Within r²SCAN+rVV10, against HSE06's band edges, V on Sn's site in MgBeSn2As4 (I-4) is found to have an E_A − E_V of 0.60 eV and a depth of the defect's deepest level from the nearer band edge of 0.60 eV.
Within r²SCAN, against HSE06's band edges, Li at the Zn position (LiZn) in Zn2SiO4-II is found to have an E_A − E_V of 1.37 eV and a depth of the defect's deepest level from the nearer band edge of 1.37 eV.
Within r²SCAN+rVV10, against HSE06's band edges, Cu at the Si position (CuSi) in CdIn2SiAs4 (I-42m) is found to have an E_A − E_V of 0.41 eV and a depth of the defect's deepest level from the nearer band edge of 0.41 eV.
N at an interstitial site (N_i) in rock-salt PbSe (Fm-3m) was studied in a hydrogen-like model (on r²SCAN+rVV10's band mass) (remark: a hydrogen-like estimate), where its E_A − E_V equals 0.00 eV and its depth of the defect's deepest level from the nearer band edge equals 0.00 eV.
Within a hydrogen-like model (on r²SCAN's band mass), Cu vacancy in CuHgBeAlTe4 (I-4) (remark: a hydrogen-like estimate) is found to have an E_A − E_V of 0.04 eV and a depth of the defect's deepest level from the nearer band edge of 0.04 eV.
The Li vacancy (VLi) in LiAlO2 (I-42d) was studied in r²SCAN, against HSE06's band edges, where its E_A − E_V equals 2.42 eV and its depth of the defect's deepest level from the nearer band edge equals 2.42 eV.
Bi on Te's site in TeSeO4 (Ima2) was studied in r²SCAN, against HSE06's band edges, where its E_A − E_V equals 0.75 eV and its depth of the defect's deepest level from the nearer band edge equals 0.75 eV.
Within a hydrogen-like model (on r²SCAN+rVV10's band mass), F at an interstitial site (F_i) in stannite-type Cu2ZnSiTe4 (remark: a hydrogen-like estimate) is found to have an E_A − E_V of 0.04 eV and a depth of the defect's deepest level from the nearer band edge of 0.04 eV.